Simulation summary

CaBi2 (Cmcm) by vdW-DF2 → volume of the conventional unit cell 415.7 Å³, number of atoms in the cell 12
Pt3TeSe5 (#156) by r2SCAN+D3(BJ) → unit cell volume 192.9 Å³, number of formula units Z 1